Calculated properties

1. Cd2SeTe (Pmm2): PBEsol calculated direct gap E$_{g}$,dir 0.414 eV
2. tellurium disulfide (C2), +1.2% equibiaxial strain in (100): r²SCAN+D4 calculated direct gap E$_{g}$,dir 1.593 eV